DFT results

Formula & Symmetry & System & Method & Remark & Magnetic moment [μB/atom] & expt. \\
\hline
Ir$_{3}$Os$_{5}$W$_{5}$Ti$_{3}$Li$_{3}$Si$_{8}$ & Amm2, no. 38 & - & r2SCAN & - & 0.00 & - \\
alpha-Co & P6$_{3}$/mmc, no. 194 & - & HSEsol & - & 1.86 & saturation moment per atom 1.72 μB (from saturation magnetisation) \\
NbTa$_{2}$C$_{3}$ & Immm, no. 71 & - & r2SCAN & - & 0.00 & - \\
Al$_{4}$CuCoO$_{8}$ & F-43m, no. 216 & - & PBEsol+SOC & - & 0.29 & - \\
UCsPo$_{2}$ & P6$_{3}$/mmc, no. 194 & - & r²SCAN+rVV10 & - & 0.75 & - \\
RhNiAg$_{2}$F$_{8}$ & P2/m, no. 10 & - & r2SCAN & - & 0.08 & - \\
Ba2GdO4 & I4/mmm & - & r2SCAN & - & 0.86 & - \\
MnNd$_{2}$BaSeS$_{4}$ & Pnma, no. 62 & - & r2SCAN & 4f moments left out & 0.00 & - \\
Co$_{5}$MoTi$_{6}$ & Immm, no. 71 & - & r2SCAN & - & 0.25 & - \\
Ca3Ni3Al & Cmcm & - & r2SCAN & - & 0.00 & - \\
VPd3 & Fmmm & - & r2SCAN & - & 0.32 & - \\
Co$_{3}$Ni$_{3}$S$_{8}$ & R-3m, no. 166 & - & r2SCAN & - & 0.00 & - \\
VRb$_{3}$Cs$_{3}$Br$_{8}$ & R-3m, no. 166 & - & r²SCAN+U+rVV10 & - & 0.20 & - \\
TlNiCoCl6 & P312 & - & r²SCAN+U+rVV10 & - & 0.22 & - \\
AgOsTaO$_{6}$ & P312, no. 149 & (0001) biaxial strain, ε = +1% & r2SCAN & - & 0.22 & - \\
SnGe & F-43m & - & r²SCAN+rVV10 & - & 0.00 & - \\